DFT results

The (10-10) facet of Pb2CdSe3 (space group P-3m1) (10.9 Å film) was studied in PBEsol, where its surface ionization energy equals 4.90 eV.

ScTa2Fe3 (space group P4/mmm) was studied in r2SCAN, where its shear modulus equals 79.8 GPa, its Young's modulus equals 205 GPa, its Poisson ratio equals 0.29, its density equals 10.8 g/cm³, its hydrostatic bulk modulus equals 159 GPa and its universal anisotropy index equals 0.33.

LiPd (0001) grown on In (101) was studied in r2SCAN+rVV10, where its work of separation equals 2.26 J/m², its shortest distance across equals 2.61 Å and its contact potential equals 1.29 eV.

Mg5B2 (space group P-6m2) was studied in r2SCAN, where its formation energy equals -0.06 eV/atom.